DFT results

PBEsol run on Al3BSbAs3 (Amm2) finished: unit-cell volume = 347.3 Å³, number of formula units Z = 2
MS-PBEl run on Sc4InAl (Amm2) finished: unit-cell volume = 271.7 Å³, number of formula units Z = 2, volume per atom = 22.65 Å³